Computed values

CuZn (110) coating on NiSi₂ (110) (fluorite structure); r²SCAN+rVV10; work of separation: 2.32 J/m²; work of adhesion (at most twice the metal's surface energy): 2.32 J/m²; contact angle: 64 degrees; spacing: 2.01 Å
HfN (100) (Fm3̄m)/CuBS₂ (101) (I4̄2d); r²SCAN+rVV10 (remark: this method failed a lab check: work of separation); work of separation: 1.52 J/m²
Sr₂B₂O₅ (001) (P2₁/c)/BaSb₂O₆ (101̄1) (P3̄1m), coincidence cell 2; r²SCAN+rVV10; work of separation: 1.06 J/m²; shortest distance across: 2.05 Å; interface dipole: -1.68 eV
NbO (110) (Pm3̄m)/ZrSiO₄ (100) (I4₁/amd); r²SCAN+rVV10 (remark: this method failed a lab check: work of separation); work of separation: 1.27 J/m²
Fm-3m HfC(100) on Pm-3m NbO(100); r²SCAN+rVV10; work of separation: 2.87 J/m²; shortest distance across: 2.22 Å; contact potential: 1.25 eV
TiN (100) (Fm3̄m)/TaBO₄ (110) (I4₁/amd); r²SCAN+rVV10 (remark: this method failed a lab check: work of separation); work of separation: 0.832 J/m²
P6/mmm YCu5(10-10) on Pnma NiGe(101); r²SCAN+rVV10; work of separation: 2.82 J/m²; shortest distance across: 2.29 Å; contact potential: -1.55 eV
Bi₂TeO₅ (100) (Aem2)/SnO (001) (P4/nmm); r²SCAN+rVV10; work of separation: 0.28 J/m²; shortest distance across: 3.31 Å; interface dipole: -0.55 eV